DFT results

Q: What does r²SCAN give for Pt₄Co (space group I4/mmm)?
A: The unit cell volume is 145.2 Å³, the number of atoms in the cell is 10 and the volume per atom is 14.52 Å³.

Task: estimate the r²SCANh result for BeZnMg₃Se₅ (space group P1).
Answer: unit cell volume (10 atoms) 234.3 Å³

Task: estimate the r²SCAN+rVV10 result for InSr₃O (space group C2/m).
Answer: unit cell volume 645.2 Å³, number of atoms in the cell 20 and volume per atom 32.26 Å³

Task: estimate the OFR2 result for Ta2WMo (space group P4/mmm).
Answer: unit cell volume (4 atoms) 66.04 Å³

Q: What does PBEsol give for ZnCdS₂ (space group R3m)?
A: The unit cell volume (hexagonal axes, 12 atoms) is 262.6 Å³.

Task: estimate the r²SCAN result for Bi₃Rh₂Ca₃ (space group Cmcm).
Answer: unit cell volume (Z = 4) 816.6 Å³

Task: estimate the PBE result for Ag₂Cs₁₂S₅ (space group P1̄).
Answer: unit cell volume (Z = 1) 1015 Å³

Q: What does MACE-MPA-0 (machine-learned potential) give for RhTiCaP₂ (space group I4̄m2)?
A: The unit cell volume is 168.2 Å³ and the number of atoms in the cell is 10.

Task: estimate the PBEsol result for NbTaYLaO₈ (space group C2).
Answer: unit cell volume (24 atoms) 306.5 Å³ and volume per atom 12.77 Å³

Task: estimate the MEAM (force field) result for L12 MnNi3 (space group Pm-3m).
Answer: unit cell volume 45.16 Å³ and number of atoms in the cell 4

Q: What does r²SCAN give for SnZnCl₆ (space group P312)?
A: The unit cell volume (Z = 1) is 180.4 Å³ and the volume per atom is 22.55 Å³.

Q: What does r²SCAN+U give for CrMnZnO₄ (space group C2/c)?
A: The unit cell volume (28 atoms) is 294.3 Å³ and the volume per atom is 10.51 Å³.

Task: estimate the WC result for rock-salt NbC (space group Fm-3m).
Answer: unit cell volume (8 atoms) 88.70 Å³

Task: estimate the r²SCAN+rVV10 result for BiSiSe₂ (space group R3̄m).
Answer: unit cell volume (hexagonal axes) 292.6 Å³ and number of formula units Z 3

Q: What does r²SCAN give for β-sodium disulfide (space group P6₃/mmc)?
A: The unit cell volume is 174.0 Å³ and the number of atoms in the cell is 8.

Q: What does PET-OMAD-S (machine-learned potential) give for Sn₃CSi₂ (space group Imm2)?
A: The unit cell volume is 279.8 Å³, the number of atoms in the cell is 12 and the volume per atom is 23.32 Å³.

Q: What does PBE give for Ir₃Ac₂Li (space group R3̄m)?
A: The unit cell volume (hexagonal axes, 18 atoms) is 364.7 Å³.

Q: What does PET-OMAD-S (machine-learned potential) give for BaZn (space group Pm-3m)?
A: The unit cell volume (Z = 1) is 63.84 Å³.

Q: What does LDA give for Ge₅S₄Se₆ (space group P3̄m1)?
A: The unit cell volume is 303.9 Å³ and the number of formula units Z is 1.

Q: What does r²SCAN give for Ba₈Ge (space group Fm3̄m)?
A: The unit cell volume (Z = 4) is 2292 Å³ and the volume per atom is 63.66 Å³.

Task: estimate the rVV10 result for C₅H₁₀F₆N₂O₄S₂ (space group P2₁/c).
Answer: unit cell volume 1244 Å³ and number of atoms in the cell 116

Q: What does PBEsol give for Al₂Ga₂AsSb₃ (space group R3m)?
A: The unit cell volume (hexagonal axes) is 657.6 Å³, the number of formula units Z is 3 and the volume per atom is 27.40 Å³.

Task: estimate the r²SCAN+rVV10 result for CdCl2-type nickel dichloride.
Answer: unit cell volume (hexagonal axes, Z = 3) 175.7 Å³

Q: What does r²SCAN give for Bi₂RbCsH₂ (space group P1) (remark: doubtful)?
A: The unit cell volume is 214.0 Å³ and the number of formula units Z is 1.